Computed values

TiCo2 (P63/mmc, hexagonal)
functional: rVV10
net magnetic moment: 0.77 μB per formula unit

Ni4CrSe8 (F-43m, cubic)
functional: HSE06
remark: not the ground state
total magnetic moment per formula unit: 6.00 μB

LuGa3Nb12O36 (Cm, monoclinic)
functional: r2SCANh
total spin moment: 0.00 μB per formula unit

Fe4Pt4Ni (I4/mmm, tetragonal)
functional: PBEsol
net moment: 13.25 μB/formula unit

Ca6Mn2Sn7 (C2/m)
functional: PBE
remark: another spin order may be lower
magnetic moment per formula unit: 7.63 μB

ScTi2MnO6 (R3, rhombohedral)
functional: PBEsol
remark: other calculations of this phase find no net moment
total magnetic moment per formula unit: 4.0 μB

TiCo4Ge3 (I4/mmm, tetragonal)
functional: PBEsol
remark: another spin order may be lower
total magnetic moment per formula unit: 2.70 μB

RbPd4S2 (P42/mnm, tetragonal)
functional: r2SCAN
total magnetic moment per formula unit: 0.00 μB

MnPdNi6 (P4/mmm, tetragonal)
functional: LDA
remark: another spin order may be lower
net moment per formula unit: 5.04 μB

LiMgOF (Pnma, orthorhombic)
functional: r2SCAN
magnetic moment: 0.00 μB per formula unit

scandium molybdate (Sc2Mo3O12) (Pbcn, orthorhombic)
functional: r2SCAN
magnetic moment: 0.00 μB/formula unit

Pr2CoN3 (Immm, orthorhombic)
functional: r2SCAN+rVV10
remark: 4f moments left out
magnetic moment: 2.10 μB per formula unit

silver metavanadate (AgVO3) (R3c, rhombohedral)
functional: r2SCAN+rVV10
total spin moment: 0.00 μB/formula unit

Na2NiH4 (I4/mmm, tetragonal)
functional: PBEsol
total spin moment: 0.00 μB/formula unit

AgPd(CO3)2 (P-1, triclinic)
functional: r2SCAN
total magnetic moment: 0.00 μB per formula unit

C14 ScFe2
functional: r2SCAN
total magnetic moment: 3.43 μB per formula unit

ScZr7 (Immm, orthorhombic)
functional: r2SCAN
magnetic moment: 0.00 μB/formula unit

CuMg5O6 (C2/m, monoclinic)
functional: r2SCAN+U
net magnetic moment: 0.00 μB/formula unit

Rb4CuPBr3 (P-6m2, hexagonal)
functional: PBEsol
magnetic moment: 0.17 μB per formula unit

VNbO4 (Cmm2, orthorhombic)
functional: GAM
remark: other calculations of this phase find no net moment
total spin moment: 1.95 μB/formula unit

SrMg2Se4 (Immm, orthorhombic)
functional: r2SCAN+rVV10
total spin moment: 0.00 μB per formula unit

CrFe2Ni5 (I4/mmm)
functional: r2SCAN
remark: doubtful: it relaxed to a cell whose proportions differ from the given one's by over 8%
magnetic moment: 13.20 μB per formula unit

MgAg3 (Imma)
functional: r2SCAN
magnetic moment: 0.00 μB per formula unit

V2Fe4GeSi (Pmmm, orthorhombic)
functional: r2SCAN
total magnetic moment: 8.90 μB/formula unit